According to r²SCAN, Sr4Cl5F3 (Pm) has a total spin moment of 0.00 μB per formula unit.

At the r²SCAN level, Sr5Bi2O2 (P4/mmm) shows a total magnetic moment per formula unit of 0.00 μB.

According to PBEsol, orthorhombic Fe₂RuPd₂Ni₃ (Pmm2, no. 25) (remark: another spin order may be lower) has a net magnetic moment of 9.41 μB/formula unit.

At the r²SCAN level, orthorhombic GdNiIr₄ (Pmmm, no. 47) shows a total spin moment per formula unit of 6.8 μB.

According to r²SCAN, cubic Ti₁₂Mn₁₂N₅ (F4̄3m, no. 216) (remark: the magnetic order is undecided) has a M_tot per f.u. of 7.64 μ_B.

According to r²SCAN+U, Tl2MoF6 (P-3m1) (remark: the magnetic order is undecided) has a total magnetic moment of 2.00 μB/formula unit.

At the r²SCAN level, In2Si2O7 (C2/m) shows a net moment per formula unit of 0.00 μB.

At the r²SCAN level, hexagonal NaTaB₄ (P6/mmm, no. 191) shows a magnetic moment of 0.00 μB/formula unit.